Simulation summary

1. triclinic Fe-Pd compound Fe5Pd3 (space group No. 2): r2SCAN magnetic moment per formula unit 15.79 μB
2. trigonal rhodium diselenide (RhSe2) (space group No. 164): r2SCAN total magnetic moment per formula unit 0.00 μB
3. tetragonal Pt-Ni compound PtNi4 (space group No. 87): PBEsol+SOC net magnetic moment 2.80 μB/formula unit
4. hexagonal Ti-Cu-Bi compound TiCuBi (space group No. 194): PBEsol (remark: another spin order may be lower) total spin moment 0.83 μB/formula unit
5. monoclinic AgFeCl5 (silver iron chloride) (space group No. 12): r2SCAN+rVV10 net magnetic moment 4.00 μB per formula unit
6. tetragonal NaPu2F6 (sodium plutonium fluoride) (space group No. 139): r2SCAN+U net magnetic moment per formula unit 0.00 μB
7. SrNiGeO4 (space group Pnma): PBE+U total spin moment 0.00 μB per formula unit
8. tetragonal potassium borohydride (KBH4) (space group No. 129): PBE net magnetic moment 0.00 μB per formula unit
9. monoclinic BaCeAg2O4 (barium cerium silver oxide) (space group No. 12): r2SCAN total magnetic moment per formula unit 0.00 μB
10. tetragonal Rb2SrCuF6 (rubidium strontium copper fluoride) (space group No. 139): r2SCAN magnetic moment per formula unit 0.00 μB
11. rhombohedral Ba2BN2Br (space group No. 166): r2SCAN total magnetic moment 0.00 μB/formula unit
12. tetragonal LuSbTe (space group No. 129): r2SCAN magnetic moment 0.00 μB/formula unit
13. ScLa2FeO6 (space group R-3): r2SCAN (remark: not the ground state) net moment 5.0 μB/formula unit
14. hexagonal Ca-Mg-Pt compound Ca2Mg12Pt7 (space group No. 174): r2SCAN magnetic moment per formula unit 0.00 μB
15. Ba6MgHf(BO3)6 (space group R-3): BEEF-vdW magnetic moment 0.00 μB per formula unit
16. rhombohedral Co4Al3Ge (cobalt aluminum germanide) (space group No. 166): r2SCAN net moment 0.00 μB per formula unit
17. cubic AlCr5S8 (aluminum chromium sulfide) (space group No. 216): r2SCAN total spin moment 17.00 μB/formula unit
18. orthorhombic La3FeO6 (lanthanum iron oxide) (space group No. 36): r2SCAN magnetic moment per formula unit 5.0 μB
19. tetragonal In3GaTe4 (indium gallium telluride) (space group No. 121): r2SCAN+rVV10 magnetic moment per formula unit 0.00 μB
20. rhombohedral Al3W8N16 (aluminum tungsten nitride) (space group No. 166): r2SCAN net moment 0.00 μB per formula unit
21. CrVS3 (space group R-3): r2SCAN magnetic moment per formula unit 2.0 μB
22. SrLaNiRuO6 (space group Pc): r2SCAN+rVV10 net magnetic moment per formula unit 0.00 μB
23. tetragonal Co2Ni4In2BC (space group No. 139): PBEsol (remark: another spin order may be lower) magnetic moment 1.08 μB/formula unit
24. cubic Cu3B7O13Cl: r2SCAN+U net magnetic moment 0.00 μB per formula unit